{"compound": "Ca5Zn2", "space_group": "C2/c", "method": "r2SCAN meta-GGA", "volume of the conventional unit cell [Å³]": 932.7, "number of formula units Z": 4}
{"compound": "Cd2HgS3", "space_group": "P3m1", "method": "DFT (PBEsol)", "volume of the unit cell [Å³]": 149.5, "number of atoms in the cell": 6, "volume per atom [Å³]": 24.92}
{"compound": "ScPdAg", "space_group": "I4mm, tetragonal", "method": "HSE06 hybrid DFT", "volume of the unit cell [Å³]": 107.2, "number of formula units Z": 2}
{"compound": "CoNiSn", "space_group": "P63/mmc, hexagonal", "method": "r2SCAN meta-GGA", "cell volume V [Å³]": 82.92, "number of atoms in the cell": 6}
{"compound": "Cd3Ag5", "space_group": "Pm, monoclinic", "method": "DFT (PBE)", "conventional cell volume [Å³]": 152.6, "number of formula units Z": 1, "volume per atom [Å³]": 19.07}
{"compound": "K3NaW2O6", "space_group": "P-3", "method": "DFT (PBEsol)", "unit-cell volume [Å³]": 242.2, "number of formula units Z": 1, "volume per atom [Å³]": 20.18}
{"compound": "AgAlSnSe4", "space_group": "I-4", "method": "r2SCAN+D3(BJ)-ATM+SOC", "cell volume V [Å³]": 375.9, "number of formula units Z": 2}
{"compound": "Ir2NiSi6", "space_group": "Immm", "method": "DFT-LDA", "unit cell volume [Å³]": 258.3, "number of formula units Z": 2}
{"compound": "D022 HfAl3", "method": "PET-OMAD-S (machine-learned potential)", "unit cell volume (8 atoms) [Å³]": 135.6}
{"compound": "SrAsH", "space_group": "P21/m, monoclinic", "method": "PBEsol+SOC", "unit-cell volume (Z = 2) [Å³]": 128.2}
{"compound": "CaBe3O4", "space_group": "P-62c", "method": "DFT (PBEsol)", "volume of the conventional unit cell [Å³]": 156.1, "number of atoms in the cell": 16}
{"compound": "PbRuTeO6", "space_group": "P312, trigonal", "method": "vdW-DF2", "volume of the conventional unit cell [Å³]": 138.9, "number of atoms in the cell": 9}
{"compound": "Ag12Ti5SnS18", "space_group": "P1, triclinic", "method": "r2SCAN+rVV10", "unit cell volume [Å³]": 714.2, "number of atoms in the cell": 36}
{"compound": "InGa7PAs7", "space_group": "Cm, monoclinic", "method": "MACE-MPA-0 (machine-learned potential)", "volume of the conventional unit cell [Å³]": 771.3, "number of formula units Z": 2}
{"compound": "Ti", "space_group": "Fm-3m", "method": "CHGNet 0.3.0 (machine-learned potential)", "cell volume [Å³]": 69.74, "number of atoms in the cell": 4}
{"compound": "SrAlZn2Si2", "space_group": "P-3m1", "method": "DFT-LDA", "volume of the conventional unit cell (Z = 1) [Å³]": 108.8, "volume per atom [Å³]": 18.13}
{"compound": "rock-salt ZnS", "space_group": "Fm-3m", "method": "rVV10", "cell volume (8 atoms) [Å³]": 136.3, "volume per atom [Å³]": 17.04}
{"compound": "NaScF4", "space_group": "P-6, hexagonal", "method": "DFT (PBEsol)", "unit cell volume (Z = 3) [Å³]": 189.9}
{"compound": "BaSr2CaTe4", "space_group": "P2/m", "method": "rMS-RPBEl", "unit-cell volume [Å³]": 315.8, "number of formula units Z": 1, "volume per atom [Å³]": 39.47}
{"compound": "HfZrPd2Ge2", "space_group": "Pmn21, orthorhombic", "method": "PET-OMat-S+D3(BJ) (machine-learned potential)", "unit cell volume [Å³]": 199.7, "number of formula units Z": 2}
{"compound": "LaScO3", "space_group": "P3m1, trigonal", "method": "DFT (PBEsol)", "unit cell volume (Z = 1) [Å³]": 67.86}
{"compound": "ZrTiSi4", "space_group": "F222", "method": "PET-MAD-S 1.6 (machine-learned potential)", "cell volume V (24 atoms) [Å³]": 368.1}
{"compound": "rhombohedral K2Sn2O3", "method": "r2SCAN meta-GGA", "cell volume (hexagonal axes, 21 atoms) [Å³]": 447.5}
{"compound": "MgMnTeSe", "space_group": "Pmm2, orthorhombic", "method": "r2SCAN meta-GGA", "unit cell volume (Z = 1) [Å³]": 116.9}
{"compound": "CsLiMoO4", "space_group": "Pc, monoclinic", "method": "r2SCAN+U", "volume of the unit cell (14 atoms) [Å³]": 289.9}
{"compound": "CaTiO3", "space_group": "Amm2, orthorhombic", "method": "PET-OMat-S (machine-learned potential)", "unit cell volume (Z = 2) [Å³]": 120.3, "volume per atom [Å³]": 12.03}
{"compound": "ScInGa2Se6", "space_group": "Imm2, orthorhombic", "method": "MACE-MPA-0 (machine-learned potential)", "cell volume V (40 atoms) [Å³]": 1057, "volume per atom [Å³]": 26.44}
{"compound": "Li3Al2", "space_group": "R-3m, rhombohedral", "method": "r2SCAN meta-GGA", "volume of the unit cell (hexagonal axes, Z = 3) [Å³]": 242.7, "volume per atom [Å³]": 16.18}
{"compound": "Tl2ZrF6", "space_group": "P-3m1, trigonal", "method": "r2SCAN meta-GGA", "volume of the unit cell (9 atoms) [Å³]": 155.9, "volume per atom [Å³]": 17.32}
{"compound": "LaPt2Ag3", "space_group": "P6/mmm, hexagonal", "method": "r2SCAN+rVV10", "unit cell volume (6 atoms) [Å³]": 117.6}
{"compound": "Al3PNSb", "space_group": "P3m1, trigonal", "method": "HSE06 hybrid DFT", "conventional cell volume [Å³]": 231.1, "number of atoms in the cell": 12}
{"compound": "MnNi3", "space_group": "I4/mmm, tetragonal", "method": "PET-OMat-S (machine-learned potential)", "unit cell volume [Å³]": 180.2, "number of atoms in the cell": 16}